Sr₂ErRuO₆ double perovskite, at a temperature of 300 K; r²SCAN; phonon frequency below which 50% of the heat is carried: 60 1/cm; phonon frequency below which 90% of the heat is carried: 167 1/cm
tetragonal LiUN₂ (lithium uranium nitride) [I4₁/amd], at a temperature of 300 K; r²SCAN; phonon frequency below which 50% of the heat is carried: 49 1/cm; phonon frequency below which 90% of the heat is carried: 145 1/cm
rhombohedral ordered Sr₀.₅Ca₀.₅Y₂S₄ [R3m], at a temperature of 600 K; r2SCAN+rVV10; phonon frequency below which 50% of the heat is carried: 39 1/cm; phonon frequency below which 90% of the heat is carried: 113 1/cm
monoclinic Mg₄NF₅ [C2/m], at a temperature of 300 K; r²SCAN; phonon frequency below which 50% of the heat is carried: 117 1/cm; phonon frequency below which 90% of the heat is carried: 427 1/cm